Calculated properties

We ran PET-OMAD-S (machine-learned potential) on La1 Se1 Sn1 (I4/mmm) and found that its incompressibility is 54 GPa.
When Mn3 Pt1 (I4/mmm) is calculated with r²SCAN, the incompressibility is 124 GPa. As measured, Mn3 Pt1 (Pm-3m) has a bulk modulus of 111 GPa.
We ran r²SCAN on Al3 In2 Sn1 Sr5 (P-6m2) and found that its incompressibility is 38 GPa.
When Pd4 Si4 Sr1 (I4/m) is calculated with r²SCAN, the incompressibility is 118 GPa.
We ran PET-OMat-S (machine-learned potential) on Mg1 Pt2 Sc1 Sr1 (I-4m2) and found that its incompressibility is 74 GPa.
We ran r2SCAN+U on O6 Pt2 Ti1 (Pbcn) and found that its incompressibility is 239 GPa.
When O3 Pd1 Sr2 (Immm) is calculated with r²SCAN, the incompressibility is 110 GPa.
When Al1 In1 Mg5 (P4/mmm) is calculated with SevenNet-0 (machine-learned potential), the incompressibility is 36 GPa.
We ran r²SCAN on Ca2PbAlF9 (P-1) and found that its incompressibility is 63 GPa.
We ran r²SCAN on Ba2ZrRuO6 (Fm-3m) and found that its incompressibility is 173 GPa.
When δ-MoC is calculated with r²SCAN, the incompressibility is 347 GPa.
We ran r²SCAN on Ir1 Ni2 Pd1 (P4/mmm) and found that its incompressibility is 230 GPa.